DFT results

With r2SCAN+rVV10, we obtain for Sr3Pa2PuAs6 [C2/m] an absolute local spin moment on Pa including SOC of 0.27 μ_B, an absolute local spin moment on Pu including SOC of 4.64 μ_B and a total spin magnetization with SOC of 5.58 μB per formula unit.

Calculations on YbFeTeO6 [P-31c] with r2SCAN+U yield an absolute local spin moment on Yb including SOC of 0.83 μ_B, an absolute local spin moment on Fe including SOC of 4.01 μ_B and a total spin magnetization with SOC of 4.09 μB per formula unit.

Calculations on Fe2Rh4Ir3 [C2/m] with DFT-r2SCAN yield an absolute local spin moment on Fe including SOC of 3.25 μ_B.

Calculations on Sr2MgPtO6 [R-3] with DFT-r2SCAN yield an absolute local spin moment on Pt including SOC of 0.42 μ_B, an absolute local spin moment on O including SOC of 0.13 μ_B and a total spin magnetization with SOC of 1.42 μB per formula unit.

With DFT-r2SCAN, we obtain for Li4Pa3NpSe8 [R-3m] an absolute local spin moment on Pa including SOC of 1.19 μ_B and an absolute local spin moment on Np including SOC of 3.64 μ_B.

With r2SCAN+U, we obtain for Ca2FeTaO6 [P2_1/c] an absolute local spin moment on Fe including SOC of 4.02 μ_B.

Calculations on BiCoPaO5 [C2/c] with r2SCAN+U yield an absolute local spin moment on Co including SOC of 2.47 μ_B.

Calculations on BiNiSe [Pmn2_1] with DFT-r2SCAN yield an absolute local spin moment on Ni including SOC of 0.44 μ_B and a total spin magnetization with SOC of 0.49 μB per formula unit.

With DFT-r2SCAN, we obtain for Ni15PtZn4 [P4/mmm] an absolute local spin moment on Pt including SOC of 0.32 μ_B and a total spin magnetization with SOC of 7.47 μB per formula unit.

Calculations on NiIr6Ga5 [Immm] with DFT-r2SCAN yield an absolute local spin moment on Ni including SOC of 1.02 μ_B, an absolute local spin moment on Ir including SOC of 0.10 μ_B and a total spin magnetization with SOC of 1.58 μB per formula unit.

Calculations on Rb2Pt3NpS6 [Fmmm] with r2SCAN+rVV10 yield an absolute local spin moment on Np including SOC of 2.73 μ_B.

With r2SCAN+rVV10, we obtain for Na3NpSn2Se6 [C2/m] an absolute local spin moment on Np including SOC of 2.90 μ_B.

With r2SCAN+U, we obtain for Li4CoPoO6 [C2] an absolute local spin moment on Co including SOC of 2.61 μ_B.

With DFT-r2SCAN, we obtain for RbPtF6 [P-1] an absolute local spin moment on Pt including SOC of 0.20 μ_B and a total spin magnetization with SOC of 0.52 μB per formula unit.

With DFT-r2SCAN, we obtain for W3MoCr4 [P4/mmm] an absolute local spin moment on Mo including SOC of 0.19 μ_B, an absolute local spin moment on Cr including SOC of 0.26 μ_B and a total spin magnetization with SOC of 0.35 μB per formula unit.

Calculations on NpFe2Si2 [I4/mmm] with DFT-r2SCAN yield an absolute local spin moment on Np including SOC of 3.35 μ_B and an absolute local spin moment on Fe including SOC of 2.25 μ_B.

With DFT-r2SCAN, we obtain for MnIn2PuO8 [Cmmm] an absolute local spin moment on Mn including SOC of 2.49 μ_B, an absolute local spin moment on Pu including SOC of 2.02 μ_B and a total spin magnetization with SOC of 4.90 μB per formula unit.

With r2SCAN+U+rVV10, we obtain for Rb3TlMn2Br9 [P-3m1] an absolute local spin moment on Tl including SOC of 0.17 μ_B and an absolute local spin moment on Mn including SOC of 4.43 μ_B.

With r2SCAN+U, we obtain for Rb3La3NpO8 [R-3m] an absolute local spin moment on Np including SOC of 2.48 μ_B and a total spin magnetization with SOC of 2.86 μB per formula unit.

Calculations on Tl5Pu3O12 [P-62m] with DFT-r2SCAN yield an absolute local spin moment on Pu including SOC of 1.47 μ_B and a total spin magnetization with SOC of 4.64 μB per formula unit.

With r2SCAN+U, we obtain for LiU3O8 [Amm2] an absolute local spin moment on U including SOC of 0.83 μ_B.

With DFT-r2SCAN, we obtain for Ba4Pu3MoO12 [Im-3m] an absolute local spin moment on Pu including SOC of 3.34 μ_B, an absolute local spin moment on Mo including SOC of 1.01 μ_B and a total spin magnetization with SOC of 5.83 μB per formula unit.

With DFT-r2SCAN, we obtain for CsKPuF6 [P-31c] an absolute local spin moment on Pu including SOC of 3.36 μ_B and a total spin magnetization with SOC of 3.86 μB per formula unit.

With r2SCAN+rVV10, we obtain for Rb4AmO4 [C2/m] an absolute local spin moment on Am including SOC of 3.97 μ_B.

Calculations on NbNi7Pt4 [P-1] with DFT-r2SCAN yield an absolute local spin moment on Pt including SOC of 0.19 μ_B and a total spin magnetization with SOC of 4.57 μB per formula unit.

Calculations on Fr2PuO5 [P4/mmm] with r2SCAN+U yield an absolute local spin moment on Pu including SOC of 1.09 μ_B.

With r2SCAN+rVV10, we obtain for Cs2NbI4F2 [I4/mmm] an absolute local spin moment on Nb including SOC of 0.39 μ_B.

Calculations on Au2MnIn [P2/m] with DFT-r2SCAN yield an absolute local spin moment on Mn including SOC of 4.20 μ_B and a total spin magnetization with SOC of 4.33 μB per formula unit.

Calculations on V4Ru3Pt2 [C2/m] with DFT-r2SCAN yield an absolute local spin moment on Ru including SOC of 0.22 μ_B and a total spin magnetization with SOC of 2.13 μB per formula unit.

With r2SCAN+U, we obtain for TlSnVF6 [P1] an absolute local spin moment on V including SOC of 1.48 μ_B and a total spin magnetization with SOC of 2.00 μB per formula unit.

With DFT-r2SCAN, we obtain for AgIrSbO6 [P-31c] an absolute local spin moment on Ir including SOC of 0.71 μ_B.

Calculations on Ba3UZrS6 [R-3c] with r2SCAN+rVV10 yield an absolute local spin moment on U including SOC of 2.30 μ_B.